Q: What does PET-OMAD-S+D3(BJ) (machine-learned potential) give for In₂SeS [P-6m2, no. 187]?
A: The unit-cell volume is 208.6 Å³, the number of formula units Z is 2 and the volume per atom is 26.08 Å³.

Task: estimate the PET-OMat-S (machine-learned potential) result for AlBNSb [P3m1, no. 156].
Answer: unit-cell volume (4 atoms) 59.38 Å³ and volume per atom 14.85 Å³

Q: What does HSE06+D3 give for BiTeF [P3m1, no. 156]?
A: The unit-cell volume is 76.49 Å³ and the number of atoms in the cell is 3.

Task: estimate the SevenNet-l3i5 (machine-learned potential) result for Au2O3 [Fdd2].
Answer: unit-cell volume (Z = 8) 562.2 Å³